First-principles data

r²SCAN+U gives WMn₃O₆ in R3 a heat capacity Cv at 50 K of 33 J/(mol K), a heat capacity Cv at 100 K of 88 J/(mol K), a heat capacity Cv at 200 K of 161 J/(mol K), a heat capacity Cv at 298 K of 198 J/(mol K), a heat capacity Cv at 600 K of 234 J/(mol K) and a heat capacity Cv at 1000 K of 243 J/(mol K). r²SCAN predicts that Ir₂TiMg in Fm3̄m has a heat capacity Cv at 50 K of 20.0 J/(mol K), a heat capacity Cv at 100 K of 51.2 J/(mol K), a heat capacity Cv at 200 K of 80.4 J/(mol K), a heat capacity Cv at 298 K of 90.0 J/(mol K), a heat capacity Cv at 600 K of 97.2 J/(mol K) and a heat capacity Cv at 1000 K of 98.8 J/(mol K).